When TiTaFeCo (F-43m) is calculated with LDA, the C12 is 204.4 GPa, the C44 is 63.33 GPa, the maximum local spin moment is 0.722 μ_B, the magneto-crystalline anisotropy energy per atom (positive values indicate an easy axis) is 0.000 meV/atom, the uniaxial magnetocrystalline anisotropy constant Ku (positive for easy axis) is 0.000 MJ/m³ and the atomic orbital magnetic moment (most magnetic element) is 0.045 μ_B.
We ran GGA-PBEsol on ZrCo3 (Pm-3m) (on the lattice of ZrIr3) and found that its C12 is 54.97 GPa, its C44 is 51.07 GPa, its maximum local spin moment is 1.106 μ_B, its Poisson's ratio (Hill) is 0.275, its longitudinal sound velocity vl (polycrystalline) is 4.067 km/s and its speed of sound (shear waves, polycrystal) is 2.267 km/s.